1. I-42d CuGaSe2(110) on Pnma YF3(010): r²SCAN+rVV10 ideal work of separation 0.209 J/m2, d$_{min}$ (film–substrate) 1.91 Å, dipole-induced potential shift at the interface 0.480 eV
2. InB$_3$N$_4$ (space group P$\bar{4}$3m, #215): PET-OMAD-S (machine-learned potential) K$_0$ 270 GPa
3. Ba2Zn7Al (space group P-4m2): DFT (r2SCAN) stiffness coefficient c$_{11}$ 88.9 GPa, stiffness coefficient c$_{12}$ 13.3 GPa, stiffness coefficient c$_{13}$ 37.3 GPa, stiffness coefficient c$_{33}$ 51.4 GPa, stiffness coefficient c$_{44}$ 27.9 GPa, stiffness coefficient c$_{66}$ 1.3 GPa
4. Mn$_4$Co$_8$GaSi$_3$ (space group R$\bar{3}$m, #166): DFT (r2SCAN) net magnetic moment μ 1.19 μB per atom
5. Zr$_4$GaPN$_2$ (space group P$\bar{6}$m2, #187): DFT (r2SCAN) real relative permittivity (n² − k²) at 633 nm 3.4, ε$_2$ at 633 nm 20
6. ordered ScHf$_{0.75}$Zr$_{0.25}$ (space group C2/m, #12): DFT (r2SCAN) magnetisation μ$_{0M}$ 0.073 T, spin polarization at E$_F$ 1 %
7. Y$_4$RhBi (space group P2$_1$/m, #11): DFT (r2SCAN) Y 4d electron count per atom (filled states) 2.0, barycentre of the filled part of the Y 4d band referenced to the Fermi energy -1.70 eV, Rh 4d electron count per atom (filled states) 8.4, barycentre of the filled part of the Rh 4d band referenced to the Fermi energy -2.69 eV, Bi 6s electron count per atom (filled states) 1.6, barycentre of the filled part of the Bi 6s band referenced to the Fermi energy -11.29 eV
8. RhPS (space group P2$_1$3, #198): DFT (r2SCAN) K$_0$ 173 GPa
9. Sr$_2$PtAu$_3$Sn$_4$ (space group P$\bar{4}$m2, #115): DFT (r2SCAN) lightness in the CIE L*a*b* color space 80, CIE 1976 a* coordinate 0.00, CIELAB b* (+ yellow, − blue) 11, C* (CIELAB color) 11
10. SrPtH4 (space group Immm), on the lattice of CaPtH4: hybrid DFT (HSE06) calculated E$_g$ (direct) 2.648 eV
11. RbAgH$_2$I$_4$ (space group I222, #23): DFT (r2SCAN) lowest optical phonon frequency at Γ (imaginary shown as negative) 20.45 cm-1, relative permittivity ε$_r$ (electronic contribution, averaged over directions) 3.717, long-wavelength refractive index n$_∞$ averaged over polarisation directions 1.928
12. KCeVS4 (space group P21/m): hybrid DFT (HSE06) calculated minimum direct band gap 1.49 eV
13. La$_2$NiPt$_4$Si$_3$ (space group P$\bar{4}$m2, #115): DFT (r2SCAN) shear modulus 36.8 GPa, elastic modulus (E) 102 GPa, negative ratio of transverse to axial strain 0.39, density 11 g/cm^3, incompressibility K 151 GPa, elastic anisotropy index Aᵁ 1.5
14. Ca$_2$Ag$_3$Al (space group Fmmm, #69): DFT (r2SCAN) calcium 3d density of states at the Fermi energy per eV per calcium atom 0.56, silver 4d density of states at the Fermi energy per eV per silver atom 0.052, aluminum 3p density of states at the Fermi energy per eV per aluminum atom 1.44
15. AgBi$_3$O$_2$(PO$_4$)$_2$ (space group P1, #1), electrons in the conduction band: HSE06+SOC 900 K Seebeck coefficient when doped to 1e+18 carriers per cubic centimeter -728 uV/K, 900 K Seebeck coefficient when doped to 1e+19 carriers per cubic centimeter -529 uV/K, 900 K Seebeck coefficient when doped to 1e+20 carriers per cubic centimeter -332 uV/K, 900 K Seebeck coefficient when doped to 1e+21 carriers per cubic centimeter -138 uV/K
16. alpha-SrHfSe$_3$: r²SCAN+rVV10 avg. Bader vol. (Sr) 19.1 Å^3, avg. Bader vol. (Hf) 13.2 Å^3, avg. Bader vol. (Se) 31.6 Å^3
17. RhGe$_2$ (space group Fm$\bar{3}$m, #225): DFT (r2SCAN) net magnetic moment μ 0.00 μB per atom
18. La$_2$NiCuSi$_4$ (space group Amm2, #38): PBEsol+SOC average DOS within approximately ±0.2 eV of the Fermi level 0.298 states/eV per atom
19. FeSc(AsO4)2 (space group I-4m2): r²SCAN+U and HSE06 maximum thickness-shear electromechanical coupling coefficient k² 0.4 %, maximum e$_{31}$,f 0.36 C m⁻², maximum piezoelectric energy-harvesting figure of merit (FOM) 0.57 GPa
20. Ir$_2$P (111) grown on PbI$_2$ (0001) [4H polytype]: r²SCAN+rVV10 d$_{min}$ (film–substrate) 2.67 Å, dipole-induced potential shift at the interface -0.25 eV
21. spinel Lu$_2$CdSe$_4$: r²SCAN+rVV10 η of the EFG at Se 0.00
22. HfSc5Ru8In2 (space group P2/m): hybrid DFT (HSE06) calculated band gap E$_g$ 0.00 eV
23. EuPd$_2$Si$_2$ (space group I4/mmm, #139): r²SCAN+D4 ΔE$_f$ -0.87 eV per atom
24. MgHgSe2 (space group Cm): r²SCAN+rVV10 electron effective mass 0.14 m0